DFT results

| compound | space group | case | functional | result |
|---|---|---|---|---|
| PN$_5$S$_3$F$_2$ | R3m | - | r2SCAN+rVV10 | density 2.29 g/cm³; energy above competing phases 510 meV/atom; cohesive energy 3.72 eV/atom |
| (001) Ag$_5$(PO$_4$)Se surface | P4/nmm | top layer Se, then 4 Ag, from the bulk band edges | r2SCAN | surface ionization energy 5.43 eV |
| Sc2InS | R3m | - | mBEEF | volume 21.2 Å³/atom |
| Zr-Au compound Zr$_4$Au | C2/m | - | PBEsol | density of states within about 0.2 eV of the Fermi level 1.078 states/eV per atom |
| titanium osmium germanide (Ti$_3$Os$_5$Ge$_2$) | R-3m | (11-26) slab | r2SCAN | surface energy 2.86 J/m2 |
| Ce$_2$Co$_2$SnGeH$_2$ | P4mm | - | SevenNet-l3i5 (machine-learned potential) | volume 15.9 Å³/atom |
| radium gold indium oxide (Ra$_2$AuInO$_4$) | P4/mmm | biaxially strained by +0.75% in the (110) plane | PBEsol | lowest optical phonon at the zone centre (negative if imaginary) 54.34 cm⁻¹ |
| calcium yttrium scandium sulfide (Ca$_3$Y$_3$ScS$_8$) | R-3m | - | r2SCAN | permittivity at 633 nm (ε1) 2.6; permittivity at 633 nm (ε2) 0.63 |
| strontium calcium hafnium oxide (SrCaHf$_2$O$_6$) | Imm2 | - | r2SCAN | electron density of states mass 0.79 m_e; effective density of conduction states at 300 K 1.8e+19 per cm³; distance to the next conduction band 0.25 eV; hole mass 1.7 m_e; hole density of states mass 2.1 m_e; effective density of valence states at 300 K 7.4e+19 per cm³ |
| RaMgPH | P3m1 | - | r2SCAN+D3(BJ) | computed band gap 2.39 eV |
| P42/nmc HfO2(001) on P42/mnm GeO2(100), fit 2 | - | - | r2SCAN+rVV10 | shortest distance across 1.77 Å |
| Sr$_4$O$_3$F$_2$ | C2/m | - | HSE06 | computed band gap 4.80 eV |
| zirconium tin oxide (ZrSn$_2$O$_6$) | Pca2$_1$ | - | r2SCAN+rVV10 | density 6.55 g/cm³; energy above competing phases 26 meV/atom; cohesive energy 5.88 eV/atom |
| Ba2Sc2O5 | Pbam | (010) surface, ending in O over BaSc, from the bulk band edges | HSE06 | surface electron affinity 0.36 eV |
| RaSrSiS$_4$ | P2$_1$/m | - | r2SCAN + spin-orbit coupling | valence spin splitting 0.00 meV; valence spin splitting coefficient α 0.00 eV Å; conduction spin splitting 0.00 meV; conduction spin splitting coefficient α 0.00 eV Å |
| Sc6B8NF | R3m | - | r2SCAN | bulk modulus 159 GPa |